Crystal  Symmetry  System  Functional  Remark  Result
Sr2AgZnF8  P-1  -  DFT-r2SCAN  -  average volume per atom 14.9 Å³/atom
Sc₂MgPt₂  P4/mbm  -  DFT-r2SCAN  -  shear modulus 27.0 GPa; elastic modulus 75.0 GPa; transverse contraction ratio 0.39; density 8.80 g/cm3; modulus of hydrostatic compression 114 GPa; universal anisotropy index A^U 1.7
ordered Mg₀.₅Zn₀.₅Te₀.₅Se₀.₅  R3m  hole transport  r2SCAN + spin-orbit coupling  -  Seebeck coefficient (1e+18 cm⁻³ doping, 900 K) 582 μV K⁻¹; Seebeck coefficient (1e+19 cm⁻³ doping, 900 K) 385 μV K⁻¹; Seebeck coefficient (1e+20 cm⁻³ doping, 900 K) 197 μV K⁻¹; Seebeck coefficient (1e+21 cm⁻³ doping, 900 K) 76 μV K⁻¹
KVO₃ (120) surface  Pbcm  -  r2SCAN+rVV10  -  surface energy σ 0.39 J/m^2
Zn2AuTe3  Cc  -  r2SCAN+rVV10  -  bulk resistivity times mean free path along the axis where the product is largest 40.7 ×10⁻¹⁶ Ω m²
Na2SO4  Pnma  -  DFT-r2SCAN  -  m_e* (DOS) 0.53 m_0; N_C (300 K) 9.6e+18 cm⁻³; energy separation between the two lowest conduction bands 1.46 eV; hole mass 8.0 m_0; hole density-of-states effective mass 11 m_0; 300 K effective density of valence-band states N_V 9.6e+20 cm⁻³
Fr₄HBr₃  Cmmm  -  r2SCAN+rVV10  -  computed E_gap 3.14 eV
amorphous WTaCoN (atomic ratio W:Ta:Co:N = 46:29:10:15)  -  -  DFT-r2SCAN  a learned potential made the glass  harmonic phonon specific heat at 500 K 0.165 J/(g K); harmonic phonon specific heat at 600 K 0.167 J/(g K)
LaMn₆Al₆  Imm2  -  DFT-r2SCAN  -  K_0 80 GPa
CaTa₂N₄  Ama2  -  r2SCANh  -  average volume per atom 12.0 Å³/atom
Ca₂AgFeO₃Se (102) surface  P4/nmm  top layer a half-occupied layer of O, then Fe, a half-occupied layer of O and Ca  DFT-r2SCAN  -  computed E_g(surface) 0.40 eV
ReIrB₄  Pmma  -  DFT-r2SCAN  -  average volume per atom 9.2 Å³/atom